{"formula": "K4BeP2", "sg": "R-3m", "xc": "r2SCAN+rVV10", "density [g/cm³]": 1.71, "energy above competing phases [meV/atom]": -57, "cohesive energy [eV/atom]": 2.62}
{"formula": "RbSeO2F", "sg": "P2_1/m, monoclinic", "xc": "HSE06 hybrid DFT", "volume [Å³ per atom]": 21.3}
{"formula": "Ge2SeS", "sg": "P2_1/m, monoclinic", "xc": "HSE06 + SOC", "undoped conductivity over relaxation time (900 K) [×10¹⁸ per Ω m s]": 0.0016}
{"formula": "C16H17BrClNO2", "sg": "P-1, triclinic", "xc": "HSE06 hybrid DFT", "calculated least direct gap [eV]": 5.31, "calculated band gap with spin-orbit coupling [eV]": 5.27}